Simulation summary

When conduction electrons in CaGa2As2O7 [R32] is calculated with HSE06 + spin-orbit coupling, the Seebeck coefficient at 300 K (doping 1e+18 per cm³) is -655 μV/K, the Seebeck coefficient at 300 K (doping 1e+19 per cm³) is -457 μV/K, the Seebeck coefficient at 300 K (doping 1e+20 per cm³) is -259 μV/K and the Seebeck coefficient at 300 K (doping 1e+21 per cm³) is -74 μV/K.
We ran r²SCAN on BaSrZn2O2Te2 [P3m1] (at a temperature of 300 K) and found that its lattice thermal conductivity within one 100 nm grain (a) is 3.5 W/(m K), its lattice thermal conductivity within one 100 nm grain (b) is 3.5 W/(m K) and its lattice thermal conductivity within one 100 nm grain (c) is 1.1 W/(m K).
We ran r2SCAN with HSE06 band edges on a niobium contact to CdZnTe2(001) (remark: this method failed a lab check: a barrier's change between two contacts on one III–V crystal; this method failed a lab check: a barrier's change between two nitrides or other such compounds on Si or Ge) and found that its electron barrier is 0.71 eV and its hole barrier is 0.77 eV.
We ran r2SCAN+rVV10 on orthorhombic germanium selenide (100) on a rhombohedral boron(10-11) substrate and found that its shortest distance across is 2.05 Å and its interface dipole is -1.26 eV.
We ran r²SCAN on CaZnGeO4 [Cmcm] and found that its rms displacement at 298 K (Ca, a) is 0.083 Å, its rms displacement at 298 K (Ca, b) is 0.085 Å, its rms displacement at 298 K (Ca, c) is 0.075 Å, its rms displacement at 298 K (Zn, a) is 0.111 Å, its rms displacement at 298 K (Zn, b) is 0.081 Å and its rms displacement at 298 K (Zn, c) is 0.089 Å.
When LaCuZnGa2 [I-4m2] is calculated with GGA-PBEsol (remark: without LO-TO splitting), the highest zone-center phonon is 215 cm-1.
When YScGe2O7 [C2] is calculated with HSE, the electronic permittivity is 3.29, the refractive index is 1.81, the birefringence is 0.040, the reflectance below the gap is 0.084 and the electronic polarisability is 14.9 Å³ per formula unit.
When Cu4GaSn [Cmcm] is calculated with r²SCAN, the interband ε2 (0.5 eV) is 108, the interband ε2 (0.75 eV) is 72, the interband ε2 (1 eV) is 50, the interband ε2 (1.25 eV) is 34, the interband ε2 (1.5 eV) is 25 and the interband ε2 (2 eV) is 15.
We ran GGA-PBEsol on Hf3Fe6H8 [I41/a] and found that its shear modulus is 50 GPa and its Young's modulus is 135 GPa.
We ran r²SCAN on KSn [I41/acd] and found that its electron mass (in the ab plane) is 0.44 m_e and its electron mass (along c) is 0.83 m_e.
We ran HSE on wurtzite InAs [P63mc] (+2% uniaxial strain along [0001]) (remark: doubtful: the result may have an error that comes from the set-up or the analysis) and found that its energy relative to the unstrained cell is 3.565 meV/atom and its uniaxial stress, positive in tension is 2.165 GPa.
When YNiSn (11-21) [P-62m] (terminated by 2 Ni, with 2 Y beneath) is calculated with r²SCAN, the work function is 3.49 eV.